DFT results

| Compound | Symmetry | System | Theory | Remark | E_f [eV/atom] | measured |
|---|---|---|---|---|---|---|
| Pd9Fe2Hf | P-3m1, trigonal | - | optB88-vdW | not the ground state; doubtful: it includes the strain energy of another functional's geometry | -0.33 | - |
| WRh3O8 | P2, monoclinic | - | GGA-PBEsol | - | -1.25 | - |
| BaLiAs | P63/mmc, hexagonal | - | GGA-PBEsol | - | -1.00 | - |
| BiPt2Te | P-6m2, hexagonal | - | r²SCAN | - | -0.24 | - |
| MgZn5Se2Te4 | P3m1 | - | PET-OMAD-S (machine-learned potential) | - | -0.56 | - |
| MgGaSn | P-1 | - | r²SCAN | - | -0.02 | - |
| Ta3KS6 | P-62m, hexagonal | - | GGA-PBEsol | - | -1.29 | - |
| BiFe2Sb3F16 | Cm, monoclinic | - | HSE | - | -2.42 | - |
| Ni2Hf2Sc | P4/mbm, tetragonal | - | r²SCAN | - | -0.35 | - |
| ErCl3 (erbium trichloride) | Fddd, orthorhombic | - | r2SCAN+rVV10 | - | -2.68 | ErCl3 (C2/m): formation enthalpy = -998.7 kJ/mol (298 K) |
| ZnSrSi | P-6m2, hexagonal | - | r²SCAN | - | -0.49 | - |
| Zr5S4 | I4/m, tetragonal | - | r²SCAN | - | -1.45 | - |
| Ti2Au5As2 | Cm | - | r2SCAN+rVV10 | - | -0.43 | - |
| In8PtSc2 | P4/mmm, tetragonal | - | r²SCAN | - | -0.44 | - |
| RbNb2PS10 | Pc | - | r²SCAN | - | -0.87 | - |
| SnAlPt2Ba | P21/m, monoclinic | - | r²SCAN | - | -0.89 | - |
| Sc4As3Se | Cmmm, orthorhombic | - | r2SCAN+SOC | - | -1.72 | - |
| PdPtGa | Pnma | - | r²SCAN | - | -0.64 | - |
| GaAlFe6B | P-6, hexagonal | magnetic ordering: ferromagnetic | r²SCAN | - | -0.15 | - |
| Mn3Ga2Cr12Se24 | I-4m2 | - | r²SCAN | - | -0.86 | - |
| Cu2PSe4F | C2/m, monoclinic | - | r2SCAN+rVV10 | - | -0.52 | - |
| W5B21 | P63/m, hexagonal | - | LAK | - | -0.21 | - |
| Al2InBiSe6 | C2/c, monoclinic | - | r2SCAN+rVV10 | - | -0.73 | - |
| ScYS2 | R-3m, rhombohedral | - | r²SCAN | - | -2.17 | - |